Simulation summary

r2SCAN with HSE06 band edges run on tetragonal ordered Mg0.5Cd0.25Zn0.25S [#121], Li substitutional on Zn, in the growth that favours it most finished: formation energy with Fermi level at valence band top (charge +1) = 0.71 eV, formation energy with Fermi level at valence band top (charge 0) = 1.21 eV, formation energy with Fermi level at valence band top (charge -1) = 2.02 eV
r2SCAN with HSE06 band edges run on monoclinic N6ScY5 [#12], vacant Sc site, in the growth that favours it most finished: formation energy with Fermi level at valence band top (charge +3) = 4.59 eV, formation energy with Fermi level at valence band top (charge -2) = 7.01 eV, formation energy with Fermi level at valence band top (charge -3) = 7.04 eV
r2SCAN+rVV10 with HSE06 band edges run on hexagonal AsCa [#189], O substitutional on As, site 2e at 0 0 0.29, in the growth that favours it most finished: formation energy with Fermi level at valence band top (charge -1) = 1.99 eV
r2SCAN+rVV10 with HSE06 band edges run on BaY2Te4 [Pnma], interstitial H, in the growth that favours it most finished: formation energy with Fermi level at valence band top (charge +1) = 1.21 eV, formation energy with Fermi level at valence band top (charge -1) = 2.61 eV